Calculated properties

We ran DFT (r2SCAN) on HfNbS (Pnma) and found that its first-stage gravimetric Al uptake capacity is 4.4 %.